NpHg3Se2Cl6 in C2/m was studied in r2SCAN+rVV10 shifted to the HSE06 gap, where its refractive index in the long-wavelength limit equals 2.15, its electronic part of the relative permittivity (εel) equals 4.62, its index of refraction n for 589 nm light equals 2.25, its birefringence in the long-wavelength limit equals 0.302, its birefringence Δn at 589 nm equals 0.358 and its νd equals 16.
UBaTe4 in C2/m was studied in r2SCAN+rVV10, where its heat of formation equals -1.3 eV atom⁻¹.
A neutral missing Y atom in Y5Si2Bi in I4/mcm (site 4c at 0 0 0, Y-rich) was studied in DFT (r2SCAN), where its E_f (unrelaxed) equals 1.97 eV and its total moment difference (final − initial) equals -2.9 μB.
Within DFT (r2SCAN), Sn3InSr4 in Pmm2 is found to have a density of states at the Fermi energy of 0.26 per eV per atom.
ZnCu2SiSeS3 in P1 was studied in an optimally tuned hybrid with spin-orbit coupling, where its theoretical bandgap energy equals 2.9 eV.
Within r2SCAN and r2SCAN+rVV10, HgTl2GeTe4 in I-42m is found to have a highest LO frequency of the IR-active modes of 223 cm-1.
Within DFT (PBEsol), the (110) surface of Ga2AgPt3 in P4/mmm (6.1 Å film) is found to have a specific surface energy of 1.3 J/m2.
Pt2NiGe in I4/mcm was studied in DFT (r2SCAN), where its per-atom electron population of the occupied Ge(4p) states equals 2.7 and its occupied Ge 4p band centre relative to EF equals -5.50 eV.
RhCoV2Ge2 in Pm was studied in DFT (r2SCAN), where its elastic constant C44 equals 76.1 GPa, its elastic constant C55 equals 74.7 GPa, its elastic constant C66 equals 80.7 GPa, its elastic constant C15 equals -12.4 GPa, its elastic constant C25 equals 14.2 GPa and its elastic constant C35 equals 1.5 GPa.
Within DFT (r2SCAN), SnGa3Au4Sr2 in P-4m2 is found to have a N(EF) including spin-orbit coupling of 0.39 per eV per atom.
CdZn2O3 in P3m1 was studied in DFT (r2SCAN), where its length of lattice vector a equals 3.316 Å, its unit-cell edge length c equals 16.71 Å, its crystal density equals 6.077 g/cm3, its ⟨dNN⟩ equals 2.012 Å, its d_min(Cd–first shell) equals 2.159 Å and its distance from cadmium to the furthest atom in its first coordination sphere equals 2.205 Å.
SnPdRhLa in P-6m2 was studied in DFT (r2SCAN), where its density of states at the Fermi energy equals 0.51 per eV per atom.
Within DFT (r2SCAN), ZrNiRhGa in I-4m2 is found to have a per-atom electron population of the occupied Zr(4d) states of 3.1, an occupied Zr 4d band centre relative to EF of -3.08 eV, a per-atom electron population of the occupied Ni(3d) states of 8.8, an occupied Ni 3d band centre relative to EF of -2.25 eV, a per-atom electron population of the occupied Rh(4d) states of 8.3 and an occupied Rh 4d band centre relative to EF of -3.13 eV.
Within DFT (r2SCAN), Rb2Cr2O7 in C2/c is found to have a static dielectric constant κ of 6.
ZnAgCr4Se8 in F-43m was studied in PET-OMat-S (machine-learned potential), where its lowest zone-center optical phonon frequency (negative if imaginary) equals 79.73 cm-1.
Within DFT (r2SCAN), Ni3BaO6 in C2/m (temperature: 300) is found to have a fractional four-phonon contribution to the inverse lifetime of heat-carrying phonons at 300 K from Boltzmann transport theory at the r2SCAN level of 7.0 % and a phonon MFP at 50% of cumulative κL at 300 K from the Boltzmann transport equation with r2SCAN of 24.6 nm.
Within r2SCAN+rVV10, F-43m NiMnSb(110) on Fm-3m Al(100), fit 3 is found to have an interfacial work of separation of 2.04 J/m2, a d_min (film–substrate) of 2.32 Å and a work function difference (film minus the substrate) of 0.224 eV.
Within DFT (PBEsol), vanadium substituting for Nb (6-fold site) in AlNb2TiC3 in R3m (1 in 8) is found to have a near-Fermi-level density of states (DOS, window half-width ≈ 0.4 eV) of 0.437 states/eV per atom.
CoCaS2O8 in C2/m was studied in AM05, where its maximum local spin moment equals 2.502 μB.
C15H14BrN in Cc was studied in r2SCAN+rVV10, where its electron band mass equals 25.00 m_0.
Within DFT (r2SCAN), ThCr2Si2-type LaCo2Si2 in I4/mmm is found to have an average energy of a set of vacancies of 2.28 eV.
WGdO4Cl in C2/m was studied in DFT (r2SCAN), where its principal EFG component Vzz at the Cl site equals 3.59 ×10²¹ V/m², its EFG asymmetry parameter η at the Cl site equals 0.47, its modulus of the chlorine nuclear quadrupole coupling e²Qq/h equals 7.09 MHz and its highest Cl NQR frequency equals 3.68 MHz.
Within optPBE-vdW, Ge substituting for Al in SrAl2Se4 in Cccm (1 in 16) is found to have a total spin magnetic moment of the cell of 1 μB and a maximum local spin moment of 0.159 μB.
Mn2YbGe2 in I4/mmm (+1.6% biaxial strain in the (001) plane, other dimensions held) was studied in PET-OMat-S (machine-learned potential) (remark: not the ground state), where its strain energy Es equals 6.310 meV per atom and its average in-plane stress (tensile positive) equals 3.661 GPa.